| formula | space group | method | result |
|---|---|---|---|
| C8H9BCuF6N4 | P4/nbm | r2SCAN+rVV10 | effective mass of holes in the a–b plane 46 m_e; c-axis hole effective mass 0.74 m_e |
| Hg2KRb2F7 | I4/mmm, tetragonal | DFT (r2SCAN) | effective mass of holes in the a–b plane 1.2 m_e |
| CuGd2CsSeS3 | Cmcm, orthorhombic | r2SCAN+rVV10 | hole eff. mass (a direction) 1.3 m_e; c-axis hole effective mass 3.4 m_e; hole effective mass along b 8.4 m_e |
| Gd2TiO5 | P21/c | DFT (r2SCAN) | hole effective mass at 3 degrees from the crystallographic c direction 4.3 m_e; effective hole mass along a direction tilted 3° from the normal to the b–c plane 7.9 m_e; hole effective mass along b 9.5 m_e |
| MnSO4 | P-1, triclinic | r2SCAN+U | hole mass m_h at 6° off the b-axis 1.5 m_e; effective mass of holes at an angle of 26° to [1−11] 9.9 m_e; effective mass of holes at 18° to the ab-plane normal 20 m_e |
| InScMgTe3 | Cmcm, orthorhombic | r2SCAN+rVV10 | hole effective mass along b 0.41 m_e; hole eff. mass (a direction) 0.48 m_e; c-axis hole effective mass 1.0 m_e |
| NbCs2Se2S | C2/m, monoclinic | r2SCAN+rVV10 | hole effective mass along b 1.4 m_e; c-axis hole effective mass 15 m_e |
| HgRbF4 | C2/c, monoclinic | DFT (r2SCAN) | hole band mass in a direction inclined at 2° to [100] 14 m_e |
| Au2CdF8 | P4/mcc, tetragonal | DFT (r2SCAN) | effective mass of holes in the a–b plane 3.3 m_e; c-axis hole effective mass 3.3 m_e |
| Cr3VP6O24 | P1, triclinic | r2SCAN+U | effective hole mass at 7 degrees from the direction perpendicular to the a–c plane 3.7 m_e; effective mass of holes at an angle of 13° to [10−1] 6.6 m_e; effective mass of holes at an angle of 15° to [101] 10 m_e |
| ZnAg2SiO4 | I-4, tetragonal | DFT (r2SCAN) | effective mass of holes in the a–b plane 2.5 m_e; c-axis hole effective mass 6.4 m_e |
| Cs3SiTe3 | C2/m, monoclinic | r2SCAN+rVV10 | effective mass of holes at an angle of 6° to [10−1] 0.81 m_e; hole effective mass along b 0.95 m_e; effective mass of holes at an angle of 12° to [101] 1.8 m_e |
| AlYSr2Te5 | Cmc2_1, orthorhombic | r2SCAN+rVV10 | hole effective mass along b 0.38 m_e; hole eff. mass (a direction) 1.4 m_e; c-axis hole effective mass 1.8 m_e |
| CoLaSeO6 | P312, trigonal | r2SCAN+U | effective mass of holes in the a–b plane 4.0 m_e; c-axis hole effective mass 4.0 m_e |
| BeSb2O6 | P4_2/mnm, tetragonal | DFT (r2SCAN) | effective mass of holes in the a–b plane 1.2 m_e; c-axis hole effective mass 1.9 m_e |
| FrSb2 | C2/m, monoclinic | r2SCAN+rVV10 | c-axis hole effective mass 0.38 m_e; hole effective mass along b 1.5 m_e; hole effective mass along a* 22 m_e |